Calculated properties

PET-OMat-S (machine-learned potential) predicts that orthorhombic CeLaAl2Si2 [Imm2] has a volume of the unit cell (Z = 2) of 266.4 Å³ and a volume per atom of 22.20 Å³.

PET-MAD-S 1.6 (machine-learned potential) predicts that hexagonal Hf6GeAs2 [P-6] has a volume of the unit cell (9 atoms) of 172.4 Å³.

DFT (PBEsol) gives tetragonal SrTe3 [P-421m] a volume of the unit cell of 249.8 Å³ and a number of atoms in the cell of 8.

r2SCAN meta-GGA gives tetragonal TaPt6Ga [P4/mmm] a volume of the unit cell of 122.6 Å³ and a number of formula units Z of 1.

DFT (PBEsol) predicts that monoclinic GaCu2InO4 [C2/m] has a volume of the unit cell of 196.9 Å³ and a number of formula units Z of 2.

r2SCAN meta-GGA gives tetragonal Pt5Cd3 [P4/mmm] a volume of the unit cell (16 atoms) of 264.3 Å³ and a volume per atom of 16.52 Å³.

PET-OMat-S (machine-learned potential) gives tetragonal YSc3In3N7 [I4mm] a volume of the unit cell (Z = 2) of 355.2 Å³.

vdW-DF-cx predicts that rhombohedral HfZrSnSe6 [R3] has a volume of the unit cell (hexagonal axes) of 693.2 Å³, a number of atoms in the cell of 27 and a volume per atom of 25.67 Å³.

r2SCAN+rVV10 predicts that rhombohedral Pb2AcF7 [R3m] has a volume of the unit cell (hexagonal axes) of 477.3 Å³, a number of formula units Z of 3 and a volume per atom of 15.91 Å³.

r2SCAN+rVV10 predicts that rhombohedral ordered Cd0.4Zn0.6S0.2Te0.8 [R3m] has a volume of the unit cell (hexagonal axes, 30 atoms) of 862.6 Å³.

vdW-DF-cx predicts that tetragonal yttrium oxide iodide (YOI) [P4/nmm] has a volume of the unit cell of 139.1 Å³ and a number of atoms in the cell of 6.

r2SCAN meta-GGA predicts that brookite titanium(IV) oxide [Pbca] has a volume of the unit cell of 258.5 Å³ and a number of atoms in the cell of 24.